Calculated properties

crystal & symmetry & system & method & remark & result \\
\hline
CaGa2SiN4 & No. 121 & pressure: 3 GPa & SevenNet-l3i5 (machine-learned potential) & - & volume per atom 11.8 Å3/atom \\
Ti3CrIn2C2 & P3m1 & - & r2SCAN & - & interband contribution to ε2 at 3 eV 14; interband contribution to ε2 at 5 eV 11 \\
Hf5Zr & No. 189 & - & r2SCAN & - & DOS at the Fermi level (SOC included) 0.66 per eV per atom; cohesive energy including spin-orbit coupling 5.95 eV atom⁻¹ \\
Y4As3Te & No. 194 & - & r2SCAN+rVV10 & - & orbital-resolved DOS at EF for Y 4d (eV⁻¹ per Y atom) 0.37; orbital-resolved DOS at EF for As 4s (eV⁻¹ per As atom) 0.001; orbital-resolved DOS at EF for As 4p (eV⁻¹ per As atom) 0.059; orbital-resolved DOS at EF for Te 5s (eV⁻¹ per Te atom) 0.003; orbital-resolved DOS at EF for Te 5p (eV⁻¹ per Te atom) 0.031 \\
LaMgNiFeO6 & Pc & - & r2SCAN+U & - & N(EF) 0.016 per eV per atom \\
ordered Ga0.5Al0.5N & No. 160 & +2% biaxial strain parallel to (10-10), zero out-of-plane strain & r2SCAN & - & mean nearest-neighbour (NN) spacing 1.930 Å; minimum distance from N to its nearest neighbors 1.915 Å; longest N–neighbour distance in the first coordination sphere 1.993 Å \\
InP0.5As0.5–Al0.6875In0.3125As heterointerface, coherently strained to (001)-oriented InP & - & - & HSE06 with spin–orbit coupling & - & conduction band offset (second layer relative to the first layer) 0.728 eV; valence band offset (first layer relative to the second layer) 0.147 eV; computed Eg(first layer) 0.834 eV; computed Eg(second layer) 1.709 eV \\
AuCuHgSnS4 & No. 82 & - & PET-OMAD-S (machine-learned potential) & - & lowest Γ-point phonon frequency excluding acoustic modes (imaginary reported as negative) -34.44 1/cm \\
Ca2InSbO6 & C2/m & - & r2SCAN & - & effective mass of holes at 4° to the c-axis 1.0 m₀; hole effective mass along [010] 2.6 m₀; hole mass 4° off the bc-plane normal 9.7 m₀ \\
SrCu4Zn8 & No. 139 & - & r2SCAN & - & magnitude of e²qQ/h at the Cu site 10.8 MHz; frequency of the uppermost Cu NQR line 5.41 MHz \\
Ca4CuAu3 & No. 25 & - & r2SCAN & - & bare plasma frequency ωpl 4.48 eV; root-mean-square Fermi velocity 5.69 ×10⁵ m/s; λ × ρ0 15.8 ×10⁻¹⁶ Ω m²; plasma frequency along the direction where it is lowest 3.76 eV; maximum plasma frequency 5.47 eV; ρλ along the most favorable axis 11.1 ×10⁻¹⁶ Ω m² \\
Na3AgAl2B2S8 & No. 5 & - & MACE-MPA-0 (machine-learned potential) & - & formation energy per atom -0.83 eV atom⁻¹ \\
Li2Mg3Si2 & No. 160 & (11-20) slab & r2SCAN & - & surface formation energy 0.84 J m⁻² \\
Rb2NpTaS6 & No. 166 & - & r2SCAN+rVV10 & - & magnetic moment per atom 0.00 Bohr magnetons per atom \\
Sc4CoGa3 & P4/mmm & - & r2SCAN & - & magnetic moment per atom 0.00 Bohr magnetons per atom \\
BN & F-43m & C on N's site & HSE06 & further charges may be stable & ZPL of the conduction-band-to-defect transition (initial charge state 0) 4.69 eV; lattice relaxation energy for electron capture by the 0 charge state 0.68 eV; average phonon energy ⟨ħω⟩ for electron trapping at a defect of charge 0 138 meV; S (Huang–Rhys, lower bound) for e⁻ capture at q = 0 4.9; classical barrier for nonradiative electron capture in the 0 charge state 5.86 eV; Eem (radiative e⁻ capture, initial charge 0) 4.01 eV \\
Sc2SnGeO5 & No. 156 & - & LDA & doubtful: it includes the strain energy of another functional's geometry & formation energy per atom -2.46 eV atom⁻¹ \\
LaRh3Ga2 & No. 191 & - & r2SCAN & - & volume per atom 17.5 Å3/atom \\
Li2Ca2Ta3O10 & No. 139 & - & r2SCAN & - & orbital-resolved DOS at EF for Ca 3d (eV⁻¹ per Ca atom) 0.056; orbital-resolved DOS at EF for Ta 5d (eV⁻¹ per Ta atom) 0.68; orbital-resolved DOS at EF for O 2p (eV⁻¹ per O atom) 0.037 \\
YTi3 & No. 194 & - & r2SCAN & - & worst-axis ρ0λ 25.8 ×10⁻¹⁶ Ω m² \\
LaMg2NbN4 & No. 31 & - & r2SCAN & - & high-frequency relative permittivity 5.67; ionic contribution to the dielectric constant 8.00; real part of the refractive index 2.38; birefringence magnitude 0.157; below-bandgap Fresnel reflectance 0.167; high-frequency polarizability α∞ 17.5 Å³ per formula unit \\
Sc3Zr3TiN8 & No. 166 & - & r2SCAN & - & unscreened plasma energy of the conduction electrons 3.71 eV; energy of the lowest-lying plasmon 1.19 eV; energy width of the transparent range above the plasmon 0.08 eV; percentage of solar radiation absorbed by an opaque slab 66 %; light transmittance τv of a 10 nm layer 69 %; spectral width of the indefinite-permittivity range 0.00 eV \\
Ba2RhZn2 & C2/m & - & r2SCAN & - & electron occupation of the 5p subshell per barium atom 6.0; occupied Ba 5p band centre relative to EF -13.95 eV; electron occupation of the 4d subshell per rhodium atom 9.0; occupied Rh 4d band centre relative to EF -1.78 eV; electron occupation of the 3d subshell per zinc atom 10; occupied Zn 3d band centre relative to EF -7.30 eV \\
Ag4Hg2Sn2SeS7 & No. 1 & - & B1WC & - & computed energy gap 0.94 eV \\
CaTaNbO6 & No. 163 & - & r2SCAN & - & mean Bader effective charge QB of Ca 1.68 e; mean Bader effective charge QB of Ta 3.00 e; mean Bader effective charge QB of Nb 2.87 e; mean Bader effective charge QB of O -1.26 e \\
Hf4GaC2P & No. 187 & - & r2SCAN & - & bare plasma frequency ωpl 4.03 eV; root-mean-square Fermi velocity 5.58 ×10⁵ m/s; λ × ρ0 17.4 ×10⁻¹⁶ Ω m²; plasma frequency along the direction where it is lowest 1.56 eV; maximum plasma frequency 4.81 eV; ρλ along the most favorable axis 12.3 ×10⁻¹⁶ Ω m² \\
YV2Ge2 & No. 139 & - & r2SCAN & - & optical absorption per unit volume of a small spherical particle in water between 400 and 700 nm 15 μm²/μm³; optical absorption per unit volume of a small spherical particle in water between 700 and 1350 nm 4.2 μm²/μm³ \\
CsBiUO6 & No. 74 & - & r2SCAN & - & zz component of the Cs electric-field-gradient tensor in its principal axis system 1.31 ×10²¹ V/m²; asymmetry parameter of the electric field gradient at Cs 0.23; magnitude of e²qQ/h at the Cs site 0.109 MHz; frequency of the uppermost Cs NQR line 0.023 MHz; zz component of the Bi electric-field-gradient tensor in its principal axis system -13.7 ×10²¹ V/m²; asymmetry parameter of the electric field gradient at Bi 0.09 \\
In7PAs6 & No. 160 & pressure: 6 GPa & GFN1-xTB (tight binding) & - & volume per atom 25.5 Å3/atom \\
RbNiRuCl6 & No. 149 & - & r2SCAN+U+rVV10 & - & formation energy per atom -1.16 eV atom⁻¹ \\
BaMg3Zn2 & No. 12 & - & r2SCAN & - & G 16.5 GPa; Young's modulus E 42.6 GPa; negative ratio of transverse to axial strain 0.30; density ρ 3.67 g/cm^3; bulk modulus 34.7 GPa; universal anisotropy index A^U 1.3 \\
TiPt3 on β-Ga2O3(100) & - & - & r2SCAN & - & interface energy E_int -0.57 J m⁻² \\